Crystal & Symmetry & System & Method & Result \\
\hline
Tl2PtTe3O12 & R-3m & - & r²SCAN & m$_e$* in the ab plane 0.95 m0; m$_e$* along c 1.9 m0 \\
WMo & Fd$\bar{3}$m, no. 227 & - & r²SCAN & reflectance (λ = 450 nm) 55 %; reflectance (λ = 550 nm) 55 %; reflectance (λ = 633 nm) 60 %; reflectance (λ = 650 nm) 60 % \\
Ca$_2$Zn$_6$Al & P$\bar{3}$m1, no. 164 & - & r²SCAN & hyperbolic bandwidth 0.00 eV; mean ε2 over 800–2500 nm (interband only, no Drude term) 59 \\
Mg$_2$Cd$_3$Se$_3$Te$_2$ & R3m, no. 160 & -3.6% uniaxial strain along [0001] & HSE06 & lowest optical phonon frequency at Γ (imaginary shown as negative) 23.35 cm-1 \\
Pd$_4$Cu$_3$Ga & I4/mmm, no. 139 & - & r²SCAN & plasma frequency ω$_p$ 5.23 eV; Fermi-surface rms average of v$_F$ 7.47 ×10⁵ m/s; bulk resistivity × electron mean free path 14.9 ×10⁻¹⁶ Ω m²; ħω_p,min 5.22 eV; largest intraband plasma frequency 5.24 eV; electrical resistivity times electron mean free path (ρ·λ) for transport along the best axis 14.3 ×10⁻¹⁶ Ω m² \\
Ga2TeSeS & Cc & - & r2SCAN+rVV10 & root-mean-square displacement of Ga along one axis at 298 K 0.111 Å; root-mean-square displacement of Te along one axis at 298 K 0.106 Å; root-mean-square displacement of Se along one axis at 298 K 0.107 Å; root-mean-square displacement of S along one axis at 298 K 0.133 Å \\
Rb4NiPtAs4 & C2/m & (100) surface, slab: large & the study of adsorption in HSE06 (starting from r2SCAN's structures) & HSE06 adsorption energy of CO -0.36 eV \\
Bi2MgO4 & P42/mbc & - & r²SCAN & distance to the convex hull 10 meV/atom; crystal binding energy relative to isolated atoms 4.28 eV/atom; crystal density 7.43 g/cm³; ΔE$_f$ with SOC -1.651 eV/atom \\